Computed values

ZnNi4O5 (C2/m), (101) surface, ending in ZnNi4O5 over ZnNi4O5 by r2SCAN+U -> local magnetic moment of the topmost Ni atoms 1.65 Bohr magnetons